{"compound": "tetragonal VCr2Ni9", "space_group": "P4/mmm", "method": "r2SCAN meta-GGA", "abs(C_Q) for Cr [MHz]": 0.765, "highest Cr NQR frequency [MHz]": 0.382}
{"compound": "monoclinic K2SrThSe4", "space_group": "P2/m", "method": "r2SCAN+rVV10", "abs(C_Q) for Th [MHz]": 1222, "highest Th NQR frequency [MHz]": 323}